Computed values

| Compound | Theory | RPA-calculated energy of formation per atom of sulfur [eV] |
|---|---|---|
| chalcopyrite copper thiogallate | derived from the RPA on formation and cohesion (on r²SCAN's orbitals) | -1.48 |